DFT results

gallium titanium oxide (Ga2TiO5) (C2/c)
functional: r2SCAN
volume per atom: 10.1 Å3/atom